First-principles data

Q: What does MACE-MPA-0 (machine-learned potential) give for ScWN3 [P21/m]?
A: The unit cell volume is 138.2 Å³ and the number of atoms in the cell is 10.